First-principles data

formula, symmetry, method, remark, result
SbSeS, "Cm, #8", PET-OMat-S+D3(BJ) (machine-learned potential), -, volume of the unit cell (Z = 8) 589.0 Å³; volume per atom 24.54 Å³
Zn3MnN, "P4/mmm, #123", r2SCAN meta-GGA, -, volume of the unit cell (Z = 1) 66.64 Å³; volume per atom 13.33 Å³
Zn2CuCa, "R3m, #160", WC, -, volume of the unit cell (hexagonal axes) 230.5 Å³; number of atoms in the cell 12
Mn3Rb2Cl12, "P-4, #81", GGA-PBE, -, volume of the unit cell (17 atoms) 501.2 Å³
EuLaBa10, "I4/mmm, #139", GGA-PBEsol, -, volume of the unit cell (Z = 2) 1285 Å³; volume per atom 53.55 Å³
C12H13Br2OP, "Cc, #9", r2SCAN+rVV10, -, volume of the unit cell (116 atoms) 1264 Å³
Cs4Si3Se3, Fmm2, r2SCAN meta-GGA, -, volume of the unit cell (40 atoms) 1532 Å³
FeTiBi2O6, "Amm2, #38", MACE-MPA-0 (machine-learned potential), doubtful: it relaxed to a cell whose proportions differ from the given one's by over 8%, volume of the unit cell (Z = 2) 319.8 Å³
CuNi2Pd4Co, "P4mm, #99", MACE-MPA-0 (machine-learned potential), -, volume of the unit cell (8 atoms) 107.6 Å³; volume per atom 13.45 Å³
Ga3ZnON3, "P1, #1", r2SCAN+rVV10, -, volume of the unit cell (Z = 4) 365.4 Å³
PtCsH2, "Cmcm, #63", r2SCAN meta-GGA, -, volume of the unit cell (16 atoms) 355.9 Å³; volume per atom 22.25 Å³
SrCuO3, Pm-3m, r2SCAN meta-GGA, -, volume of the unit cell 56.25 Å³; number of formula units Z 1; volume per atom 11.25 Å³
ZnPd2Ca2, "Immm, #71", HSE06 hybrid DFT, -, volume of the unit cell (Z = 2) 217.8 Å³; volume per atom 21.78 Å³
rocksalt palladium hydride, -, HSEsol, -, volume of the unit cell 66.56 Å³; number of atoms in the cell 8
Ba2Zn2PBiO, "P1, #1", r2SCAN meta-GGA, -, volume of the unit cell 171.3 Å³; number of formula units Z 1
Zn4PSe2I, I-42m, r2SCAN meta-GGA, -, volume of the unit cell (16 atoms) 383.7 Å³
Sn3ZnCs2Se8, "P2_12_12_1, #19", HSEsol, -, volume of the unit cell (Z = 4) 1839 Å³
Mg2Cd5Se7, "R3m, #160", PET-MAD-S 1.6 (machine-learned potential), -, "volume of the unit cell (hexagonal axes, Z = 3) 1180 Å³"
Ge2Sb2STe4, "R3m, #160", vdW-DF-C09, -, "volume of the unit cell (hexagonal axes, 27 atoms) 783.6 Å³"
PtGeTe, "Pca2_1, #29", MACE-MPA-0 (machine-learned potential), -, volume of the unit cell 254.1 Å³; number of formula units Z 4; volume per atom 21.18 Å³
Pt3NiCo8W4, "I4/mmm, #139", GGA-PBEsol, -, volume of the unit cell (32 atoms) 390.7 Å³
NiCoSi4, "P4/mmm, #123", DFT-LDA, -, volume of the unit cell 74.76 Å³; number of formula units Z 1
Pu3CrTl2O12, "C2/m, #12", r2SCAN+U, -, volume of the unit cell (Z = 2) 557.6 Å³
MoSi, "Pm-3m, #221", LAK, -, volume of the unit cell 28.47 Å³; number of formula units Z 1; volume per atom 14.24 Å³